First-principles data

Formula	Space group	System	Theory	Remark	Result
Hf3C2N	I4/mmm	-	optB88-vdW	-	density of states within about 0.2 eV of the Fermi energy 0.199 states/eV per atom
LaBi2O4Se	P4/mmm	-	r²SCAN	-	mean local plus induced spin moment per Se atom 1 μB
largely disordered CuHf on amorphous HfO2 with 4.5 O/nm² between them	-	-	r²SCAN	a learned potential made the glass; this method failed its lab check	EWF 3.520 eV
orthorhombic SnPd₄Sb(001) slab	#62	-	r²SCAN	-	WF 4.62 eV
orthorhombic In₄AuAgYb₂	#38	-	SCAN	doubtful	density of states within about 0.2 eV of the Fermi energy 0.308 states/eV per atom
monoclinic Ga₂Ag₂Se₃S	#5	Zn interstitial	r2SCAN, against HSE06's band edges	-	defect donor level below the conduction band edge 0.35 eV; depth of the deepest CTL from the closest band edge 0.35 eV
CsAgHfCl6	P-31c	-	r2SCAN+rVV10	-	energy above hull (E_hull) 63 meV per atom; cohesive energy E_c 3.96 eV atom⁻¹; density 3.47 g/cm^3; E_form (SOC) -1.899 eV atom⁻¹
orthorhombic Hg₅Na	#65	-	r²SCAN	-	unscreened free-carrier plasma energy ħω_p 6.08 eV; lowest of the three principal unscreened plasma energies 5.94 eV; lowest plasmon frequency 6.89 eV; negative of the ratio of the real to the imaginary part of the permittivity at 633 nm 0.03; solar-weighted absorptance of an optically thick sample 35 %; fraction of daylight transmitted by a 10-nm-thick film 23 %
trigonal Nb₂TaTe₄Se₂	#156	-	r2SCAN+rVV10	-	main component V_zz of the EFG tensor at Ta -16.9 ×10²¹ V/m²; (V_xx − V_yy)/V_zz at the Ta site 0.00; magnitude of the Ta quadrupole coupling constant 1295 MHz; Ta NQR frequency ν_NQR (highest line) 278 MHz
orthorhombic HgMg₂S₃	#43	substitutional Pm impurity at the Hg site, growth conditions most conducive to defect formation	r2SCAN with HSE06 band edges	further charges may be stable	defect formation energy ΔH_D,q (q = +1, E_F = E_V) -0.48 eV; defect formation energy ΔH_D,q (q = -1, E_F = E_V) 4.78 eV
cubic CuFr₂AsCl₆	#225	-	r2SCAN+rVV10	-	Cl NQR frequency ν_NQR (highest line) 17.7 MHz
rhombohedral NbLiF₆(21̄1̄6) slab	#148	top layer half a plane of F, then F, 2 F, LiNb, half a plane of F and F, from the bulk band edges	HSE	-	surface ionization energy 12.05 eV